Calculated properties

Li2Fe3RuO8 in C2/m, monoclinic; r2SCAN+U; maximum local magnetic moment 3.87 μ_B; net magnetization 0.16 T; ferromagnetic stabilization energy relative to the lowest competing magnetic order -85 meV per magnetic atom